DFT results

MS1 predicts that RuIrNi3Al5 in P4mm has a computed band gap of 0.00 eV. r2SCAN+rVV10 with HSE06 band edges gives I41/amd Sn(110) on F-43m ScNiBi(110) (remark: this method failed a lab check: a barrier's change between two metals on one substrate) a Φ_Bn of 0.22 eV and a Φ_Bp of -0.02 eV. r²SCAN predicts that tetragonal Ni2B in I4/mcm, tetragonal has a reflectance at a wavelength of 450 nm of 60 %, a reflectance at a wavelength of 550 nm of 53 %, a reflectance at a wavelength of 633 nm of 54 % and a reflectance at a wavelength of 650 nm of 54 %. r²SCAN gives rhombohedral IrSc6O12 in R-3, rhombohedral an electron effective mass in the ab plane of 28 m_0.